PBEsol predicts that tetragonal Ag3PdHf2 in P4mm has a cell volume of 105.4 Å³ and a number of formula units Z of 1.

r2SCAN gives trigonal Ag7Pd2 in P-31m a unit cell volume of 149.8 Å³ and a number of atoms in the cell of 9.

PBE predicts that monoclinic VTiHfN3 in C2 has a conventional cell volume of 122.3 Å³ and a number of formula units Z of 2.

r2SCAN predicts that tetragonal InCuPd4P in P4/mmm has a volume of the conventional unit cell (Z = 1) of 106.4 Å³.

PET-MAD-S 1.6 (machine-learned potential) gives CaIn2Pb in P4/mmm a volume of the unit cell of 108.5 Å³ and a number of atoms in the cell of 4.

r2SCAN gives W6OsPt in Pm-3 a unit-cell volume of 125.1 Å³ and a number of formula units Z of 1.

PBEsol predicts that trigonal SnSi2 in P3m1 has a volume of the conventional unit cell (Z = 4) of 291.6 Å³ and a volume per atom of 24.30 Å³.

vdW-DF3-opt1 predicts that cubic VKCl6 in F-43m has a unit cell volume (32 atoms) of 835.3 Å³ and a volume per atom of 26.10 Å³.

r2SCAN predicts that cubic ZnRu2Te in Fm-3m has a cell volume (Z = 4) of 240.3 Å³.

PBEsol gives orthorhombic Ti4Li3O9 in Amm2 a unit cell volume of 323.5 Å³ and a number of atoms in the cell of 32.

r2SCAN predicts that Cu2Te in P63/mmc has a unit cell volume of 105.9 Å³ and a number of formula units Z of 2.

HSE06 predicts that cubic In3AlS4 in Pm-3m has a cell volume (8 atoms) of 169.0 Å³ and a volume per atom of 21.13 Å³.